DFT-LDA run on MgCs₂I₂Cl₂ [I4/mmm], -2.25% [100] uniaxial strain finished: lowest q = 0 optical phonon frequency ν_opt (minus sign if imaginary) = 36.40 cm^-1, ⟨ε∞⟩ = 3.488, polarization-averaged long-wavelength refractive index = 1.868